Calculated properties

HSE predicts that Be2SSe (I-42d) (-0.8% uniaxial strain along [100]) has a computed smallest direct gap of 3.747 eV.
HSEsol gives the (010) surface of GaAl2As3 (Cmc21) (10.4 Å film) a computed smallest direct gap of 2.036 eV.
HSE06+D3(BJ) predicts that S7Sb2 (P-1) (-1% (001) biaxial strain) has a computed smallest direct gap of 1.958 eV.
HSE gives Ba2Se6TiZr (Fm-3m) a computed smallest direct gap of 0.282 eV.
HSE gives tetragonal O2Zr ((100) plane strained biaxially by +2%, remaining dimensions unchanged) a computed smallest direct gap of 5.705 eV. When O2Zr (tetragonal, P42/nmc) is measured, the smallest direct gap is 5.87 eV (film, nanostructure, 5 nm layers in Al2O3 nanolaminate, Al2O3 absorption subtracted, optical transmission and reflection).
HSE gives NaZnAsO4 (I-4) (+2% uniaxial strain along [100]) a computed smallest direct gap of 5.149 eV.
HISS gives HfZrSe4 (C2/m) a computed smallest direct gap of 1.361 eV.
r2SCAN+rVV10 gives Al2O3 (Pbca) a computed smallest direct gap of 6.667 eV. In the lab, Al2O3 (sapphire, R-3c) shows a band gap of 9.25 eV.
GW (G₀W₀@r2SCAN) gives MgSSeZn (Pm) ((001) plane strained biaxially by +1.6%, remaining dimensions unchanged) a computed smallest direct gap of 3.545 eV.
MS1 predicts that Pt2Si2TiZr (P-4m2) ((100) plane strained biaxially by -2.4%, remaining dimensions unchanged) has a computed smallest direct gap of 1.390 eV.
HSE predicts that InSe3Y (Pnma) has a computed smallest direct gap of 1.706 eV.
r²SCAN predicts that BrCoO6Sr (P312) has a computed smallest direct gap of 1.502 eV.